Computed values

r2SCAN run on IrPt₄ in R3̄m, no. 166, carbon in an interstitial position (Cᵢ) finished: C binding energy (one added atom) = -1.67 eV, relaxation volume Ω_rel of an interstitial carbon atom = 11.0 Å^3, difference in total cell magnetic moment (with minus without one interstitial C atom) = 0.00 μ_B